| crystal | symmetry | theory | result |
|---|---|---|---|
| CaNi2SiP | P4/nmm | DFT-r2SCAN | volume of the conventional unit cell 143.3 Å³; number of atoms in the cell 10 |
| orthorhombic Ga5Ni7 | Immm | DFT-r2SCAN | volume of the conventional unit cell (Z = 2) 280.1 Å³; volume per atom 11.67 Å³ |
| rhombohedral Bi2O6PbTi | R3 | DFT-r2SCAN | volume of the conventional unit cell (hexagonal axes, 30 atoms) 453.1 Å³ |
| tetragonal CHfN2Ti2 | I4/mmm | MACE-MPA-0 (machine-learned potential) | volume of the conventional unit cell 126.9 Å³; number of atoms in the cell 12; volume per atom 10.58 Å³ |